compound  symmetry  theory  calculated difference between the minimum direct gap and the fundamental gap with the TASK functional [eV]
B2O3  C2  TASK  0.08